Computed values

Formula	Symmetry	Case	Functional	Remark	Result
La2Pd2SnP	P-6m2	-	r2SCAN	-	mean Bader basin volume (La) 22.3 Å³; mean Bader basin volume (Pd) 23.3 Å³; mean Bader basin volume (Sn) 27.4 Å³; mean Bader basin volume (P) 23.9 Å³
IrPdNi2Ge2	P4mm	-	PBEsol	-	elastic constant C33 345.3 GPa; elastic constant C44 55.33 GPa; Drude plasma energy (mean over directions) 3.531 eV; Drude plasma energy (in the basal plane) 3.686 eV; Drude plasma energy (along c) 3.198 eV; resistivity times mean free path, ρλ (mean over directions) 16.95 10⁻¹⁶ Ω m²
cubic SrP6	Pm-3m	-	PET-OMat-S (machine-learned potential)	-	volume 28.4 Å³ per atom
monoclinic BaGa4O7	C2/c	-	r2SCAN	-	lattice thermal conductivity along a at 300 K by the Boltzmann equation in r2SCAN 4.03 W/(m K); lattice thermal conductivity along b at 300 K by the Boltzmann equation in r2SCAN 3.70 W/(m K); lattice thermal conductivity along c at 300 K by the Boltzmann equation in r2SCAN 6.14 W/(m K); free path beyond which half of the heat is carried at 300 K by the Boltzmann equation in r2SCAN 56.4 nm; mean lattice thermal conductivity with one isotope of each element at 300 K by the Boltzmann equation in r2SCAN 4.67 W/(m K); share of the heat-carrying phonons' scattering that is by four-phonon collisions at 300 K by the Boltzmann equation in r2SCAN 11.8 %
orthorhombic CrCo5	Amm2	-	r2SCAN	-	formation energy 0.17 eV per atom
SrPtF6	R-3m	-	r2SCAN	-	energy above hull 9 meV/atom; cohesive energy 4.22 eV/atom; density 6.19 g/cm³; formation energy with spin-orbit coupling -2.643 eV/atom
NiFe2(PO4)2	P21/c	-	r2SCAN+U	-	hole mass (along c) 28 m_e
Cd3BeTe4	I-42m	-	HSEsol	-	electronic permittivity 7.21; lowest optical vibration at Γ 44 cm⁻¹; highest vibration at Γ, with the longitudinal shift 446 cm⁻¹
monoclinic BaAg2SnS2Se2	C2	-	PET-OMat-S+D3(BJ) (machine-learned potential)	-	volume 26.1 Å³ per atom
monoclinic Tl2Co3ScF12	C2/m	-	r2SCAN+U	-	mean Bader charge (Tl) 0.91 e; mean Bader charge (Co) 1.73 e; mean Bader charge (Sc) 2.25 e; mean Bader charge (F) -0.77 e
tetragonal RhPd2Zn5	I4/mmm	-	r2SCAN	-	resistivity times mean free path along worst axis 13.9 ×10⁻¹⁶ Ω m²
trigonal Ni2AuIn2	P3m1	-	PBEsol	-	volume 16.6 Å³ per atom
orthorhombic Na3MoO3N	Pmn21	-	r2SCAN	-	elastic constant (C11) 76.3 GPa; elastic constant (C12) 43.4 GPa; elastic constant (C13) 36.4 GPa; elastic constant (C22) 75.3 GPa; elastic constant (C23) 33.3 GPa; elastic constant (C33) 47.8 GPa
VMnCo4Ga2	R3m	R3m order with 25% unlike pairs	PBEsol	-	net magnetic moment 0.76 μB per atom
tetragonal PdCu2Al4	I4/mmm	-	r2SCAN	-	resistivity times mean free path along worst axis 13.0 ×10⁻¹⁶ Ω m²
tetragonal BaLa2MnS5	I4/mcm	-	HSE06	-	calculated least direct gap 2.33 eV
MgLaScCd	Imm2	-	PBEsol	-	volume 25.6 Å³ per atom
Mg3SeO6	R-3	-	r2SCAN + spin-orbit coupling	-	valence spin splitting 0.00 meV; valence spin splitting coefficient α 0.00 eV Å; conduction spin splitting 0.00 meV; conduction spin splitting coefficient α 0.00 eV Å
monoclinic Rb2MgBr4	P21/m	-	HSE06	-	calculated band gap 5.31 eV
SrGe2Br6	C2/m	-	optB88-vdW	-	mean electron effective mass 0.61 electron masses
TaSi	Pnma	-	r2SCAN	-	root-mean-square Fermi velocity 5.69 10⁵ m/s; plasma frequency along a 4.48 eV; plasma frequency along b 6.20 eV; plasma frequency along c 4.40 eV
orthorhombic IrZn3	Pmmn	-	r2SCAN	-	elastic constant (C44) 23.8 GPa; elastic constant (C55) 52.8 GPa; elastic constant (C66) 37.5 GPa
monoclinic BaSrRhO3	C2/m	at T = 600 K	r2SCAN	-	cubic forces at classical thermal displacements percent of harmonic 25; four phonon percent of heat carrying phonons scattering 11; tunnelling percent of conductivity 11
tetragonal Lu2BiGa3Mo2O12	I41/acd	(001) surface	r2SCAN+U	may be polar	surface energy 1.43 J/m²